First-principles data

r2SCAN+rVV10 shifted to the HSE06 gap predicts that GeOF2 (C2/m) has a refractive index at long wavelengths of 1.54, an electronic permittivity of 2.37, a refractive index at 589 nm of 1.55, a birefringence at long wavelengths of 0.067, a birefringence at 589 nm of 0.070 and a Abbe number of 67.